Simulation summary

NaLiNi(PO4)F in P21/c
functional: r2SCAN+U shifted to the HSE06 gap
onset of direct absorption at 1 per μm: 5.95 eV
calculated onset above band gap: 0.20 eV
onset of direct absorption at 10 per μm: 6.56 eV
direct absorption at 589 nm: 0.00 per μm
efficiency of an ideal solar cell 0.5 μm thick by direct absorption: 0.0 %